Simulation summary

r2SCAN meta-GGA predicts that Hf2CP [P63/mmc] has a P-site Vzz of -0.23 ×10²¹ V/m² and an electric field gradient asymmetry η at the phosphorus nucleus of 0.00. r2SCAN meta-GGA gives the (100) surface of SnO(SO4) [No. 15] (outermost layer O, subsurface O and SnOS) an outward relaxation of surface O atoms relative to the slab center of 0.11 Å. r2SCAN+rVV10 with HSE06 band edges predicts that InP(110) (F-43m) deposited on AlInAs2(100) (P-4m2) [zincblende (110)] (remark: not checked against measurements) has a barrier height for holes going from InP to AlInAs2 of -0.28 eV and a barrier height for electrons going from AlInAs2 to InP of -0.29 eV. r2SCAN meta-GGA gives Ca3Pt4As4 [Pmmm] a Ca 3d projected DOS at the Fermi level (states/eV per Ca atom) of 0.18, a Pt 5d projected DOS at the Fermi level (states/eV per Pt atom) of 0.66, an As 4s projected DOS at the Fermi level (states/eV per As atom) of 0.029 and an As 4p projected DOS at the Fermi level (states/eV per As atom) of 0.36.